DFT results

* double perovskite O6SbScSr2 [No. 14]: DFT-r2SCAN rms displacement along one axis (Sb, 0 K) 2.7 pm, rms displacement along one axis (Sb, 300 K) 4.9 pm
* hexagonal lithium peroxide [No. 194]: DFT-r2SCAN rms displacement along one axis (Li, 0 K) 8.0 pm, rms displacement along one axis (Li, 300 K) 10.4 pm, rms displacement along one axis (O, 0 K) 5.8 pm, rms displacement along one axis (O, 300 K) 8.4 pm
* CdMgSe2 [No. 156]: DFT-r2SCAN rms displacement along one axis (Mg, 0 K) 6.1 pm, rms displacement along one axis (Mg, 300 K) 13.0 pm, rms displacement along one axis (Se, 0 K) 4.7 pm, rms displacement along one axis (Se, 300 K) 12.5 pm, rms displacement along one axis (Cd, 0 K) 4.8 pm, rms displacement along one axis (Cd, 300 K) 14.6 pm
* CaSnO3 [Pnma]: DFT-r2SCAN rms displacement along one axis (O, 0 K) 5.7 pm, rms displacement along one axis (O, 300 K) 8.1 pm, rms displacement along one axis (Ca, 0 K) 4.8 pm, rms displacement along one axis (Ca, 300 K) 8.0 pm, rms displacement along one axis (Sn, 0 K) 2.9 pm, rms displacement along one axis (Sn, 300 K) 5.3 pm